First-principles data

compound	symmetry	method	remark	result
C7H5Br2NO2	P-1	rVV10	-	volume of the unit cell 406.9 Å³; number of atoms in the cell 34
FeGeNi	Pnma	r²SCAN	-	volume of the unit cell 148.6 Å³; number of formula units Z 4; volume per atom 12.38 Å³
KN<sub>2</sub>Ta	Fd-3m	r²SCAN	-	volume of the unit cell 693.4 Å³; number of atoms in the cell 32
Ca<sub>3</sub>O<sub>12</sub>Ru<sub>2</sub>Zn<sub>5</sub>	R32	SevenNet-l3i5 (machine-learned potential)	-	volume of the unit cell (hexagonal axes) 802.0 Å³; number of atoms in the cell 66
Rh<sub>3</sub>Ti	Pm-3m	SCAN	-	volume of the unit cell (Z = 1) 54.79 Å³
Mn<sub>4</sub>Ti<sub>5</sub>	I4/mmm	r²SCAN	-	volume of the unit cell (18 atoms) 254.2 Å³; volume per atom 14.12 Å³
wurtzite CdSe	-	PBEsol	-	volume of the unit cell (Z = 2) 113.0 Å³
B<sub>2</sub>Co<sub>2</sub>La	I4/mmm	PBEsol	-	volume of the unit cell 128.1 Å³; number of formula units Z 2
GeMn<sub>4</sub>Te<sub>5</sub>	R-3m	PET-OMat-S (machine-learned potential)	not the ground state	volume of the unit cell (hexagonal axes) 745.5 Å³; number of formula units Z 3
hcp Ir	P63/mmc	PBEsol	-	volume of the unit cell (2 atoms) 28.16 Å³; volume per atom 14.08 Å³
La<sub>6</sub>NS<sub>2</sub>Se<sub>3</sub>	C2/m	r²SCAN	-	volume of the unit cell 618.4 Å³; number of atoms in the cell 24
LaNiRuSi2	I-4m2	PBEsol	-	volume of the unit cell 165.8 Å³; number of formula units Z 2; volume per atom 16.58 Å³
AlBP<sub>2</sub>	P-4m2	r²SCAN	-	volume of the unit cell 63.35 Å³; number of atoms in the cell 4; volume per atom 15.84 Å³
Ta3TeI7	P3m1	r²SCAN+rVV10	-	volume of the unit cell 352.3 Å³; number of atoms in the cell 11
AlFe<sub>2</sub>Pd<sub>2</sub>Pt	P2/m	r²SCAN	-	volume of the unit cell 83.40 Å³; number of formula units Z 1
BiKNaTl	P4/nmm	r²SCAN	-	volume of the unit cell (Z = 2) 259.8 Å³
Al<sub>3</sub>Y<sub>2</sub>	Immm	r²SCAN	-	volume of the unit cell (10 atoms) 227.8 Å³
Ge3Si	P-4m2	AM05	-	volume of the unit cell 89.30 Å³; number of atoms in the cell 4
O<sub>2</sub>Sr	Pnma	PET-MAD-S 1.6 (machine-learned potential)	doubtful: it relaxed to a cell whose proportions differ from the given one's by over 8%	volume of the unit cell (Z = 4) 205.5 Å³
tetragonal InTe	I4/mcm	r²SCAN-L	-	volume of the unit cell 534.9 Å³; number of atoms in the cell 16
MgPdZn<sub>2</sub>	I4/mmm	HSE06	-	volume of the unit cell 121.2 Å³; number of formula units Z 2
N<sub>4</sub>Nb<sub>3</sub>Ta	Pmm2	PBEsol	-	volume of the unit cell 85.17 Å³; number of atoms in the cell 8
AuInYZn	F-43m	r²SCAN+rVV10	-	volume of the unit cell 322.6 Å³; number of formula units Z 4
Cs<sub>2</sub>S	Fm-3m	PET-OMat-S+D3(BJ) (machine-learned potential)	-	volume of the unit cell (12 atoms) 532.9 Å³